Simulation summary

With r2SCAN+rVV10, we obtain for Rb2NbNiS4 [No. 70] a magnetic moment of 0.00 μB per formula unit. With WC, we obtain for Np3Tl [No. 221] (remark: another spin order may be lower) a net magnetic moment per formula unit of 12.10 μB. Calculations on Ti2CoS3 [P6322] with r²SCAN (remark: not the ground state) yield a net magnetic moment per formula unit of 4.41 μB. With r²SCAN, we obtain for Cs6VF12 [R-3] a net moment per formula unit of 1.00 μB. Calculations on BiFeO3 [No. 148] with r2SCAN+U yield a net magnetic moment per formula unit of 0.00 μB. Calculations on NdTa3O9 [No. 11] with r²SCAN (remark: 4f moments left out) yield a total spin moment per formula unit of 0.00 μB. With r²SCAN, we obtain for Th2CuAl [No. 38] (remark: the magnetic order is undecided) a total spin moment of 0.61 μB per formula unit. Calculations on K2NaSb [No. 216] with r2SCAN+rVV10 yield a magnetic moment of 0.00 μB/formula unit.